{"compound": "BaCoV2O8", "space_group": "P-3", "method": "r2SCAN+U", "root-mean-square displacement of Ba along one axis at 298 K [angstrom]": 0.104, "root-mean-square displacement of Co along one axis at 298 K [angstrom]": 0.071, "root-mean-square displacement of V along one axis at 298 K [angstrom]": 0.076, "root-mean-square displacement of O along one axis at 298 K [angstrom]": 0.101}
{"compound": "SrLa2Mn2O7", "space_group": "I4/mmm", "method": "DFT-r2SCAN", "⟨μ_spin(Mn)⟩ including induced moments [μB]": 3.99}
{"compound": "Sr2Ni3PdGe4", "space_group": "P-4m2", "method": "DFT-r2SCAN", "calculated band gap [eV]": 0.00}
{"compound": "TlMnZrF7", "space_group": "Cmcm", "method": "r2SCAN+U", "Néel temperature [K]": 0.71, "mean-field ordering temperature [K]": 1.6, "paramagnetic Curie temperature θp [K]": -2.1}
{"compound": "Ta3CuAl2C", "space_group": "Fd-3m", "method": "DFT-r2SCAN", "EFG Vzz (C) [×10²¹ V/m²]": -0.52, "electric field gradient asymmetry η at the carbon nucleus": 0.00}
{"compound": "K2HfGe2O7", "space_group": "C2/c", "method": "r2SCAN shifted to the HSE06 gap", "n(589 nm, E ⊥ ab)": 1.73, "refractive index along the a axis at 589 nm": 1.77, "refractive index nb at 589 nm": 1.78}
{"compound": "Sn5Ge2Si3", "space_group": "Imm2", "method": "GFN1-xTB (tight binding)", "mean atomic volume [Å³ per atom]": 27.6}
{"compound": "Ba5TeSe4", "space_group": "Immm", "method": "r2SCAN+rVV10", "B/G ratio": 1.72, "longitudinal elastic wave velocity (vl) [km/s]": 3.69, "shear wave velocity [km/s]": 2.11, "average sound speed v_avg [km/s]": 2.35, "Debye temperature [K]": 209, "minimum lattice thermal conductivity κ_min [W/(m·K)]": 0.39}
{"compound": "I4/mcm dihafnium silicide (001) contact on P21/m titanium trisulfide (10-1)", "method": "r2SCAN+rVV10 with HSE06 band edges", "remark": "this method failed a lab check: a barrier's change between two metals on one substrate", "n-type barrier height [eV]": 0.273, "p-type barrier height [eV]": 0.813}
{"compound": "InSn2Br5", "space_group": "I4/mcm", "method": "r2SCAN+rVV10", "band-gap shift per unit pressure [meV/GPa]": -152, "calculated change in band gap per unit volumetric strain [eV]": 2.76, "calculated dE_g^dir/d ln V [eV]": 2.99, "inverse volume compressibility [GPa]": 18.2}
{"compound": "amorphous Ge10Se57S33", "method": "r2SCAN+rVV10", "remark": "a learned potential made the glass; this method failed its lab check; its conductivities tend to be low", "thermal conductivity (Allen-Feldman, 600 K) [W/(m·K)]": 0.128}
{"compound": "C5H5NS", "space_group": "P21/c", "method": "DFT-r2SCAN", "r²SCAN bandgap excluding SOC [eV]": 2.54}